Simulation summary

RuTiCN (Amm2) by HSE → calculated bandgap 0.00 eV
Hf5Si4 (P63/mcm) by r²SCAN → Bader volume averaged over Hf sites 14.7 Å³, Bader volume averaged over Si sites 21.3 Å³
AgCdK (Imm2) by r²SCAN → net magnetic moment μ 0.00 μB per atom
HfZrIn2 (P4/mmm) by r²SCAN → Fermi-level density of states g(EF) in the presence of SOC 0.57 per eV per atom
Co2CuSc2Zn5 (P4/mbm) by r²SCAN → Bader volume averaged over Sc sites 11.1 Å³, Bader volume averaged over Co sites 15.1 Å³, Bader volume averaged over Cu sites 15.8 Å³, Bader volume averaged over Zn sites 15.7 Å³
Ba2PaS6Sc (P21/c) by r²SCAN+SOC → spin-orbit-induced spin splitting in the valence band 0.00 meV, linear-in-k valence-band spin-splitting parameter 0.00 eV Å, SOC-induced conduction-band spin splitting 0.00 meV, spin-splitting parameter α of the conduction band 0.00 eV Å
Ba2IrNZn (P4/mmm) by HISS+SOC → cell volume per atom 25.3 Å³/atom
Ac2CrTeO8 (P-1) by r²SCAN → electron effective mass in a direction tilted 16 degrees from the perpendicular to the ab plane 8.2 m₀, electron effective mass along a direction 14° from [100] 30 m₀
zinc(II) sulfide (ZnS) (P3m1) by r²SCAN → energy above hull (E_hull) 0.0 meV/atom, atomization energy per atom 3.19 eV per atom, calculated density 4.13 g cm⁻³ [experiment: ZnS (phase not stated): cohesive energy = 3.18 eV per atom (heats of formation), density = 4.08 g/cm³ (CVD material)]
Hf6GaSi (P-6m2) by TM → D(E) averaged from about 0.2 eV below to about 0.2 eV above EF 0.533 states/eV per atom
O4PdV (I41md) by r²SCAN+U and HSE06 → maximum longitudinal piezoelectric coefficient e33* 0.48 C/m², largest longitudinal piezoelectric modulus d 2.2 pC/N, maximum shear piezoelectric coefficient d 2.7 pC/N, magnitude of the hydrostatic piezoelectric strain constant 0.8 pC/N, max. longitudinal piezo voltage constant g 13.2 mV m/N, (k_t²)_max 0.3 %
PtSeSr2 (R-3m) by PET-OMat-S+D3(BJ) (machine-learned potential) → lowest Γ-point phonon frequency excluding acoustic modes (imaginary reported as negative) 80.69 cm⁻¹, mean κ_lat (T = 300 K) 2.826 W/m·K, lattice contribution to the thermal conductivity normal to the c axis at 300 K 2.686 W/m·K, κL along the c axis at 300 K 3.106 W/m·K, isotropic average of the lattice thermal conductivity tensor at 300 K in the absence of isotopic disorder 2.843 W/m·K
wurtzite beryllia, F(O)-F(O) by HSE (remark: F_O–F_O(-3) may not be converged; F_O–F_O(-4) may not be converged; the host may rearrange around F_O–F_O(-4)) → trap level Et − Ev (-3/-4) 8.66 eV, trap depth Ec − Et (-3/-4) 0.92 eV
BCK (P63/mmc) by GGA-PBEsol → lowest Γ-point phonon frequency excluding acoustic modes (imaginary reported as negative) 104.8 cm⁻¹
As2BaO8Zn2 (P21/c), Cr(Zn) defect, 4e position (0.08, 0.69, 0.06), grown under conditions most conducive to this defect by r²SCAN with HSE06 band edges (remark: further charges may be stable) → energy of formation for net charge +4 with the electron chemical potential at the VBM -2.77 eV, energy of formation for net charge +3 with the electron chemical potential at the VBM -3.32 eV, energy of formation for net charge +2 with the electron chemical potential at the VBM -3.25 eV, energy of formation for net charge +1 with the electron chemical potential at the VBM -1.24 eV, energy of formation for net charge 0 with the electron chemical potential at the VBM 2.29 eV, energy of formation for net charge -1 with the electron chemical potential at the VBM 6.37 eV
CaGeMg (P63mc) by HSE → calculated bandgap 0.00 eV